Computed values

formula & symmetry & case & method & result \\
\hline
HfFeAl5 & P4/mmm & Zn substituting for Fe, 1 in 4 & DFT-HSE06 & electronic density of states near the Fermi level (within about 0.4 eV) 0.278 states/eV per atom \\
Gd3MgPdCd2Ga2 & Amm2 & - & DFT-r2SCAN & main component V$_{zz}$ of the EFG tensor at Mg -0.35 ×10²¹ V/m²; quadrupole asymmetry parameter for magnesium 0.04; size of the Mg NMR quadrupolar coupling C$_{Q}$ 1.69 MHz; highest pure quadrupole resonance frequency of magnesium 0.507 MHz; main component V$_{zz}$ of the EFG tensor at Pd 4.76 ×10²¹ V/m²; quadrupole asymmetry parameter for palladium 0.84 \\
Sc2Ni2Pd & P4/mbm & - & DFT-r2SCAN & shear elastic modulus 35.7 GPa; Young's modulus of elasticity 97.7 GPa; Poisson's ratio 0.37; density ρ 6.68 g/cc; K 123 GPa; elastic anisotropy index Aᵁ 0.48 \\
GeSeS & P21/c & Dy on Ge's site, in the growth that favours it most & r²SCAN+rVV10 with HSE06 band edges & defect formation energy at mid-gap 1.99 eV \\